Computed values

Within HSE, a native Se interstitial in orthorhombic Cd3HgSe4 (Pmn2_1) is found to have a (+/2+) double donor level above the valence band of 0.36 eV, a (+/2+) double donor level below the conduction band of 0.77 eV, a (0/+) donor level above the valence band of 0.42 eV and a (0/+) donor level below the conduction band of 0.72 eV.

Vanadium incorporated on the Dy sublattice in monoclinic Dy2OS2 (P2_1/c) (4e Wyckoff site, (x, y, z) = (0.08, 0.14, 0.32)) was studied in HSE (remark: 4f levels left out), where its (0/+) donor level above the valence band equals 0.60 eV, its (0/+) donor level below the conduction band equals 2.94 eV, its (-/0) acceptor level above the valence band equals 1.96 eV and its (-/0) acceptor level below the conduction band equals 1.59 eV.

Within HSE, O on N's site next to Si on Al's site in wurtzite AlN (P63mc) is found to have a (0/2+) transition level above the valence band of 3.82 eV, a (0/2+) transition level below the conduction band of 1.78 eV, a (-/0) acceptor level above the valence band of 5.57 eV and a (-/0) acceptor level below the conduction band of 0.03 eV.

Within HSE, H incorporated on the Te sublattice in zinc-blende TeZn is found to have a (-/+) transition level above the valence band of 1.48 eV, a (-/+) transition level below the conduction band of 0.84 eV, a (2-/-) double acceptor level above the valence band of 2.00 eV and a (2-/-) double acceptor level below the conduction band of 0.32 eV.

A S-on-Zn antisite defect in cubic N12P6SZn4 (I-43m) was studied in HSE, where its (-/0) acceptor level above the valence band equals 2.52 eV, its (-/0) acceptor level below the conduction band equals 3.31 eV, its (2-/-) double acceptor level above the valence band equals 2.86 eV and its (2-/-) double acceptor level below the conduction band equals 2.97 eV.

Within r²SCAN, Sr incorporated on the Hf sublattice complexed with Ta incorporated on the Hf sublattice in monoclinic HfO2 is found to have a (-/0) acceptor level above the valence band of 0.29 eV and a (2-/-) double acceptor level above the valence band of 4.26 eV.

A native Zn interstitial in monoclinic BaO8P2Zn2 (P2_1/c) was studied in r2SCAN with HSE06 band edges (remark: further charges may be stable), where its (0/2+) transition level above the valence band equals 3.42 eV and its (0/2+) transition level below the conduction band equals 2.70 eV.

Within r2SCAN with HSE06 band edges, a missing Mg atom in rhombohedral CMgN2 (R-3m) (remark: further charges may be stable) is found to have a (2-/-) double acceptor level above the valence band of 1.69 eV and a (2-/-) double acceptor level below the conduction band of 3.40 eV.

Within HSE, In incorporated on the La site in amorphous La2O3 (average over sites) (remark: this method failed its lab check; a learned potential made the glass) is found to have a (0/+) donor level above the valence band of 0.60 eV, a (0/+) donor level below the conduction band of 4.12 eV, a (-/0) acceptor level above the valence band of 3.54 eV, a (-/0) acceptor level below the conduction band of 1.19 eV, a (2-/-) double acceptor level above the valence band of 2.93 eV and a (2-/-) double acceptor level below the conduction band of 1.79 eV.

Within r2SCAN+rVV10 with HSE06 band edges, a missing As atom in rhombohedral AsCdInS (R3m) (remark: further charges may be stable) is found to have a (0/+) donor level above the valence band of 0.63 eV, a (0/+) donor level below the conduction band of 0.29 eV, a (-/0) acceptor level above the valence band of 0.74 eV and a (-/0) acceptor level below the conduction band of 0.17 eV.

Within HSE, N incorporated on the Se sublattice in monoclinic Cd3SeTe2 (Cc) is found to have a (-/0) acceptor level above the valence band of 0.05 eV and a (-/0) acceptor level below the conduction band of 1.42 eV.

A Zr-on-Si antisite defect in monoclinic Ca3O9Si2Zr (P2_1/c) (4e Wyckoff site, (x, y, z) = (0.17, 0.62, 0.68)) was studied in r2SCAN with HSE06 band edges, where its (-/0) acceptor level above the valence band equals 5.54 eV, its (-/0) acceptor level below the conduction band equals 0.80 eV, its (3-/-) transition level above the valence band equals 5.67 eV, its (3-/-) transition level below the conduction band equals 0.66 eV, its (4-/3-) transition level above the valence band equals 6.22 eV and its (4-/3-) transition level below the conduction band equals 0.12 eV.

Si on Al's site in Ga7AlO12 (P-1) was studied in HSE, where its (0/+) donor level above the valence band equals 4.34 eV and its (0/+) donor level below the conduction band equals 0.04 eV.

An Ag-on-La antisite defect in monoclinic AgLa3O6 (P2/m) (Wyck. 2n, x/a = 0.39, y/b = 0.5, z/c = 0.23) was studied in HSE, where its (-/0) acceptor level above the valence band equals 1.94 eV and its (-/0) acceptor level below the conduction band equals 0.53 eV.

Sn incorporated on the In sublattice in monoclinic CuInMgTe3 (Cm) was studied in r2SCAN+rVV10 with HSE06 band edges, where its (0/+) donor level above the valence band equals 0.84 eV, its (0/+) donor level below the conduction band equals 0.58 eV, its (-/0) acceptor level above the valence band equals 1.09 eV and its (-/0) acceptor level below the conduction band equals 0.33 eV.

Li on Zn's site in ZnAl2O4 spinel (Fd-3m) was studied in DD-RSH-CAM (remark: further charges may be stable), where its (-/0) acceptor level above the valence band equals 2.05 eV and its (-/0) acceptor level below the conduction band equals 5.86 eV.

K incorporated on the Ba sublattice in monoclinic BaO11Ti5 (P2_1/c) was studied in HSE, where its (2+/3+) triple donor level above the valence band equals 1.25 eV and its (2+/3+) triple donor level below the conduction band equals 3.12 eV.

Vanadium incorporated on the Mg sublattice in tetragonal AgAlMg2Te4 (I-42m) was studied in HSE, where its (0/+) donor level above the valence band equals 0.70 eV, its (0/+) donor level below the conduction band equals 1.98 eV, its (-/0) acceptor level above the valence band equals 2.56 eV and its (-/0) acceptor level below the conduction band equals 0.12 eV.

Within r2SCAN with HSE06 band edges, Si incorporated on the P sublattice in monoclinic CoP2 (P2_1/c) (4e Wyckoff site, (x, y, z) = (0.34, 0.63, 0.13)) is found to have a (-/0) acceptor level above the valence band of 0.01 eV and a (-/0) acceptor level below the conduction band of 0.76 eV.

A native Se interstitial in orthorhombic CdSe2Zn (Pmn2_1) was studied in r2SCAN+rVV10 with HSE06 band edges, where its (0/+) donor level above the valence band equals 0.25 eV and its (0/+) donor level below the conduction band equals 1.60 eV.

Within r2SCAN with HSE06 band edges, a missing O atom in Ga5Lu3O12 garnet (remark: further charges may be stable) is found to have a (+/2+) double donor level above the valence band of 2.70 eV, a (+/2+) double donor level below the conduction band of 2.51 eV, a (0/+) donor level above the valence band of 2.90 eV and a (0/+) donor level below the conduction band of 2.30 eV.

Within HSE, Al incorporated on the Mg sublattice in monoclinic Cd2Mg2SeTe3 (C2) is found to have a (0/+) donor level above the valence band of 2.29 eV and a (0/+) donor level below the conduction band of 0.03 eV.

A Ga-on-Ta antisite defect in wolframite-type GaO4Ta was studied in HSE (remark: further charges may be stable), where its (2-/-) double acceptor level above the valence band equals 1.48 eV and its (2-/-) double acceptor level below the conduction band equals 3.70 eV.

Co incorporated on the Al site in amorphous Al2SiO5 (average over sites) was studied in HSE (remark: this method failed its lab check; a learned potential made the glass; HSE06 spreads holes too much in silica; often metastable), where its (2-/-) double acceptor level above the valence band equals 6.03 eV and its (2-/-) double acceptor level below the conduction band equals -0.29 eV.

Within HSE, a missing N atom in monoclinic AlCa3N3 (P2_1/c) (4e Wyckoff site, (x, y, z) = (0.34, 0.07, 0.68)) is found to have a (-/0) acceptor level above the valence band of 3.45 eV and a (-/0) acceptor level below the conduction band of 0.19 eV.

Within r2SCAN with HSE06 band edges, interstitial U in UO3 (Pm-3m) (remark: further charges may be stable; The perfect crystal gains by a distortion that a defect or a carrier set off in another calculation, so it is probably unstable at 0 K, and these numbers are for the undistorted form) is found to have a (5+/6+) transition level above the valence band of 1.55 eV, a (5+/6+) transition level below the conduction band of 1.69 eV, a (3+/5+) transition level above the valence band of 1.86 eV and a (3+/5+) transition level below the conduction band of 1.38 eV.

A missing Nb atom in monoclinic Nb2SiTe4 (P2_1/c) (4e Wyckoff site, (x, y, z) = (0.35, 0.71, 0.25)) was studied in r2SCAN+rVV10 with HSE06 band edges, where its (-/0) acceptor level above the valence band equals 0.04 eV and its (-/0) acceptor level below the conduction band equals 0.33 eV.

Within HSE, N incorporated on the O sublattice in monoclinic AgNbO8P2 (C2/m) (Wyckoff position 8j (0.08, 0.26, 0.67)) (remark: further charges may be stable) is found to have a (-/0) acceptor level above the valence band of 0.65 eV and a (-/0) acceptor level below the conduction band of 2.35 eV.

Within r2SCAN with HSE06 band edges, an As interstitial in wurtzite OZn (remark: further charges may be stable) is found to have a (0/+) donor level above the valence band of 2.04 eV and a (0/+) donor level below the conduction band of 0.49 eV.

A Ti-on-Sm antisite defect in tetragonal O5S2Sm2Ti2 (I4/mmm) was studied in HSE (remark: further charges may be stable; 4f levels left out), where its (0/+) donor level above the valence band equals 1.04 eV and its (0/+) donor level below the conduction band equals 0.93 eV.

Within r2SCAN+rVV10 with HSE06 band edges, a H interstitial in tetragonal AgInMg2Se4 (I-42m) is found to have a (-/+) transition level above the valence band of 1.60 eV and a (-/+) transition level below the conduction band of 0.61 eV.

Sb incorporated on the Sn sublattice in tetragonal HgMgP4Sn2 (I-4) (2d site at (0, 0.5, 0.75)) was studied in r2SCAN+rVV10 with HSE06 band edges, where its (0/+) donor level above the valence band equals 1.33 eV and its (0/+) donor level below the conduction band equals 0.02 eV.